Simulation summary

Crystal, Space group, Method, Result
β-HgS, F-43m, BLYP, unit cell volume (8 atoms) 232.8 Å³
RbNiO6I, "P312, #149", DFT-PBEsol, unit cell volume 137.3 Å³; number of formula units Z 1